1. Al3AuLa (I4mm, tetragonal), element: Au: r2SCAN, harmonic ω_upper/ω_lower of the lowest phonon gap (r2SCAN, 1 if none) 1.31, ZPVE (r²SCAN) 35.6 meV/atom, entropy of lattice vibrations at 298 K at the r2SCAN level 159.0 J/(mol K), average vibrational frequency of Au (r2SCAN) 93 1/cm, average force constant of the Au atoms from the r2SCAN meta-GGA 135 N/m, r2SCAN rms vibrational amplitude of Au per Cartesian direction at 0 K 0.0331 Å
2. PdNi2InSb (P3m1), +3% biaxial strain in the (0001) plane: PBEsol+DMFT electronic heat capacity coefficient 8.565 mJ/(mol K²)
3. In4AgPd3Sr2 (P-4m2, tetragonal): DFT (r2SCAN) energy above hull (E_hull) 38 meV/atom, cohesive energy 3.43 eV per atom, density of states at the Fermi level 0.49 per eV per atom, bare linear specific-heat coefficient γb 11.6 mJ/(mol K²), density 7.36 g/cm^3
4. Sn6Rh4Sc (I-42m, tetragonal): DFT (r2SCAN) energy above hull (E_hull) 50 meV/atom, cohesive energy 4.66 eV per atom, density of states at the Fermi level 0.47 per eV per atom, bare linear specific-heat coefficient γb 12.3 mJ/(mol K²), density 8.50 g/cm^3, ΔEf with SOC -0.529 eV per atom
5. Cu (Fm-3m): DFT (r2SCAN) CV at 50 K 5.7 J/(mol K), CV at 100 K 15.3 J/(mol K), CV at 200 K 21.8 J/(mol K), CV at 298 K 23.5 J/(mol K), CV at 600 K 24.6 J/(mol K), CV at 1000 K 24.8 J/(mol K); vs measured: heat capacity 24.4 J/(mol K) (fcc, 293 K)
6. TiSrN2 (P4/nmm, tetragonal): r2SCAN, harmonic ω_upper/ω_lower of the lowest phonon gap (r2SCAN, 1 if none) 1, ZPVE (r²SCAN) 65.0 meV/atom, entropy of lattice vibrations at 298 K at the r2SCAN level 81.6 J/(mol K)
7. A15 AlMo3, +0.75% biaxial strain in the (111) plane: PBEsol+DMFT electronic heat capacity coefficient 4.628 mJ/(mol K²)
8. Hf2CoLaN4 (Immm, orthorhombic): PET-OMat, harmonic, at constant volume, on a structure that the potential relaxed and DFT didn't constant-volume heat capacity CV at 298 K (MLIP, harmonic approximation) 158.4 J/(mol K)